We ran HSE06 on Ba5B4TeO14 in P4/mnc, tetragonal and found that its calculated energy band gap is 4.66 eV. When NaLaSn2(P2Se6)(P2S6) in P1, triclinic is calculated with HSE06, the calculated energy band gap is 2.61 eV. When Au4GaSn in Cmc2_1, orthorhombic is calculated with r2SCAN, the resistivity–mean free path product along the worst axis is 14.0 ×10⁻¹⁶ Ω m². We ran r2SCAN+rVV10 on a MoSeS/Bi2Se3 heterobilayer and found that its E_b is 15.22 meV/Å^2 and its interlayer separation is 3.382 angstrom. We ran r2SCAN+D3(BJ) on RbLiGeF6 in P312, trigonal and found that its calculated energy band gap is 7.21 eV. We ran PBEsol on Hf2ZrS6 in Cm and found that its formation enthalpy is -1.54 eV atom⁻¹. We ran r2SCAN on ordered LaCu2Ga0.5Al1.5 in P-4m2, tetragonal and found that its Ga 4s PDOS per atom integrated over occupied states is 1.2, its barycentre of the filled part of the Ga 4s band referenced to the Fermi energy is -6.30 eV, its Ga 4p PDOS per atom integrated over occupied states is 2.4, its barycentre of the filled part of the Ga 4p band referenced to the Fermi energy is -2.71 eV, its Al 3p PDOS per atom integrated over occupied states is 2.4 and its barycentre of the filled part of the Al 3p band referenced to the Fermi energy is -2.37 eV. When Ca4Bi2O in P2_1/m, monoclinic is calculated with r2SCAN+rVV10, the average Bader volume per Ca atom is 16.0 Å³, the average Bader volume per Bi atom is 59.8 Å³ and the average Bader volume per O atom is 16.7 Å³. When RaMg(CO3)2 in R-3m, rhombohedral is calculated with HSE06, the calculated direct band gap is 6.23 eV, the calculated band gap in the presence of spin-orbit coupling is 6.14 eV and the calculated lowest direct bandgap including spin-orbit interaction is 6.23 eV. When Mg2BeCd3Te6 in P3m1, trigonal is calculated with MN15, the calculated energy band gap is 2.89 eV. When KTlGeS3 in C2/m, monoclinic is calculated with r2SCAN+rVV10, the main component V_zz of the EFG tensor at K is 1.38 ×10²¹ V/m², the EFG asymmetry parameter η at the K site is 0.35, the magnitude of e²qQ/h at the K site is 2.02 MHz, the position of the highest-frequency peak in the potassium NQR spectrum is 1.03 MHz, the main component V_zz of the EFG tensor at Tl is -9.40 ×10²¹ V/m² and the EFG asymmetry parameter η at the Tl site is 0.14. We ran r2SCAN+rVV10 on Rb2KPuBr6 in P2_1/c, monoclinic and found that its volume per atom is 37.4 A^3/atom. We ran r2SCAN+U on NiCoTeO6 in P4_2nm, tetragonal and found that its absolute local spin moment on Ni including SOC is 1.53 μB, its absolute local spin moment on Co including SOC is 1.45 μB and its net spin magnetisation including spin-orbit coupling is 3.00 μB per formula unit. We ran r2SCAN on BaY3Ir in P2_1/m, monoclinic and found that its density of states at the Fermi level with spin-orbit coupling is 0.78 per eV per atom. When migration of the copper interstitial in ordered zinc-blende In0.5Ga0.5As (singly positive) is calculated with r2SCAN (remark: The lowest form's or the saddle's largest moves, in the smaller cell and then in HSE06, add up to over 0.8 Å, so HSE06's value is less sure), the migration energy within the (0 0 1) plane is 0.40 eV. When Pd2CoIn in P4/mmm is calculated with r2SCAN, the incompressibility is 149 GPa. When C9H18B10 in P-1, triclinic is calculated with r2SCAN+rVV10 shifted to the HSE06 gap, the direct absorption edge (α = 1 μm⁻¹) is 4.51 eV, the calculated energy difference ΔE (absorption onset minus band gap) is 0.02 eV, the direct absorption edge (α = 10 μm⁻¹) is 4.53 eV, the α_dir(589 nm) is 0.00 per μm and the maximum theoretical PV efficiency for a 0.5-micrometer-thick absorber (direct absorption only) is 0.0 %. When S in place of Ge at the interface of TiGe2(010) on Ge(001) (1.24×10¹⁴ per cm²) is calculated with r2SCAN (remark: the Fermi level reaches a band edge; an idealized interface; this method failed its lab check), the n-type Schottky barrier Φ_Bn is 0.34 eV and the valence-band Schottky barrier is 0.01 eV. We ran r2SCAN+rVV10 on C8H20N2O10 in P21/c and found that its formation enthalpy is -0.69 eV atom⁻¹. When Ti2GaN in R-3m, rhombohedral is calculated with PBEsol, the volume per atom is 12.7 A^3/atom. When Ag2USe3 in P2_1/m, monoclinic is calculated with r2SCAN+rVV10, the formation enthalpy is -0.79 eV atom⁻¹. When CoTi2O4 in Fd-3m, cubic is calculated with BEEF-vdW (remark: doubtful), the volume per atom is 11.1 A^3/atom. We ran r2SCAN on Hf2Ir3Al9 in Cmcm and found that its unscreened plasma frequency is 1.31 eV, its Fermi velocity v_F (rms) is 3.38 ×10⁵ m/s, its resistivity–mean free path product (ρλ) is 106 ×10⁻¹⁶ Ω m², its plasma frequency along the direction where it is lowest is 1.22 eV, its plasma frequency along the direction where it is highest is 1.44 eV and its product of bulk resistivity and mean free path (ρ_0λ) along the optimal axis is 87.8 ×10⁻¹⁶ Ω m². When Ba6Ag2Al in Fmmm is calculated with r2SCAN+rVV10, the unscreened plasma frequency is 2.55 eV, the Fermi velocity v_F (rms) is 3.40 ×10⁵ m/s, the resistivity–mean free path product (ρλ) is 27.4 ×10⁻¹⁶ Ω m², the plasma frequency along the direction where it is lowest is 2.41 eV, the plasma frequency along the direction where it is highest is 2.77 eV and the product of bulk resistivity and mean free path (ρ_0λ) along the optimal axis is 23.5 ×10⁻¹⁶ Ω m². We ran evGW0@r2SCAN on Ga2Al4As5P in P3m1, trigonal and found that its calculated energy band gap is 2.08 eV. We ran HSE06 on In vacancy in Zn3In2Se6 in R3 (site 3a at 0 0 0.5) (remark: further charges may be stable) and found that its E(2-/3-) - E_VBM is 1.61 eV and its E_CBM - E(2-/3-) is 0.27 eV. When hole transport in SrYAgTe2Se in Cmcm, orthorhombic is calculated with HSE06+SOC, the peak thermoelectric power factor per relaxation time at room temperature is 5.0 ×10¹⁰ W/(m K² s), the peak thermoelectric power factor per relaxation time at 600 K is 14 ×10¹⁰ W/(m K² s) and the peak thermoelectric power factor per relaxation time at 900 K is 24 ×10¹⁰ W/(m K² s). When YCrAl11 in C2/m, monoclinic is calculated with r2SCAN, the volume per atom is 16.7 A^3/atom. When Pd4Pt15Ag in P4/mmm, tetragonal is calculated with r2SCAN, the formation enthalpy is -0.02 eV atom⁻¹. We ran r2SCAN on CsCl-type MgRh and found that its formation enthalpy is -0.48 eV atom⁻¹. When Bi3FeO7 in P21 is calculated with r2SCAN+U, the square root of the a-axis mean-square displacement of Bi at 298 K is 0.079 angstrom, the RMS atomic displacement (Bi, b axis, 298 K) is 0.081 angstrom, the rms displacement of Bi along c at 298 K is 0.085 angstrom, the square root of the a-axis mean-square displacement of Fe at 298 K is 0.077 angstrom, the RMS atomic displacement (Fe, b axis, 298 K) is 0.080 angstrom and the rms displacement of Fe along c at 298 K is 0.080 angstrom. We ran HSE06+SOC on NaCd4P3 in R-3m, rhombohedral and found that its thermoelectric power of the undoped crystal parallel to the a axis at 600 K is -403 μV K⁻¹, its thermoelectric power of the undoped crystal parallel to the a axis at 900 K is -280 μV K⁻¹, its Seebeck coefficient along c at zero doping and T = 600 K is -401 μV K⁻¹ and its Seebeck coefficient along c at zero doping and T = 900 K is -226 μV K⁻¹.